DFT results

ErGa2 on β-Ga2O3(100) by r2SCAN with HSE06 band edges (remark: this method failed its lab check; 4f levels left out) → electron barrier height 0.05 eV, hole barrier height 4.13 eV
Au(100)/Ca4Sb2O(001) interface by r2SCAN+rVV10 with HSE06 band edges (remark: this method failed a lab check: a barrier's change between two metals on one substrate) → electron barrier height 0.458 eV, hole barrier height 0.907 eV
Sb2Te(0001)/orthorhombic BiVO4(010) interface by r2SCAN+rVV10 with HSE06 band edges (remark: this method failed a lab check: a barrier's change between two metals on one substrate) → electron barrier height 0.422 eV, hole barrier height 3.13 eV
Na(110) on KMgF3(110) (cubic perovskite structure) by r2SCAN+rVV10 with HSE06 band edges → electron barrier height 1.99 eV
WSi2/In2AsP(110) stack by r2SCAN with HSE06 band edges (remark: this method failed a lab check: a barrier's change between two contacts on one III–V crystal; this method failed a lab check: a barrier's change between two nitrides or other such compounds on Si or Ge) → electron barrier height -0.29 eV, hole barrier height 1.05 eV
Mo2GaC(0001)/Th3N4(0001) interface by r2SCAN+rVV10 with HSE06 band edges (remark: this method failed a lab check: a barrier's change between two metals on one substrate) → electron barrier height 0.472 eV, hole barrier height 1.76 eV
Pd2Si(0001)/MgBr2(0001) interface by r2SCAN+rVV10 with HSE06 band edges (remark: this method failed a lab check: a barrier's change between two metals on one substrate) → electron barrier height 1.04 eV, hole barrier height 4.42 eV
Si(001)/NiSi(010) heterointerface with N atoms occupying Si sites, incorporated dose: 1.69x10^14 at/cm2 by r2SCAN (remark: another sort of site lies lower; a nearly equal site gives another shift; a lone dopant may differ; an idealized interface; this method failed its lab check) → n-type Schottky barrier Φ_Bn 0.62 eV, p-type Schottky barrier height 0.16 eV
Ta2Se3(10-1)/CaO(100) interface by r2SCAN+rVV10 with HSE06 band edges (remark: this method failed a lab check: a barrier's change between two metals on one substrate) → electron barrier height 3.98 eV, hole barrier height 1.33 eV
Sb2Te(0001)/Sr3BiN(100) interface, lattice match 2 by r2SCAN+rVV10 with HSE06 band edges (remark: this method failed a lab check: a barrier's change between two metals on one substrate) → electron barrier height 0.741 eV
monolayer α-In2Se3 (octahedral In down)/TaC(100) interface by r2SCAN+rVV10 with HSE06 band edges (remark: the sheet didn't stay whole; this method failed a lab check: a barrier's change between two contacts, against spectra) → electron barrier height -0.452 eV, hole barrier height 1.99 eV
Sn4As3 on GaN(0001) by r2SCAN with HSE06 band edges (remark: this method failed its lab check) → electron barrier height 0.48 eV, hole barrier height 2.67 eV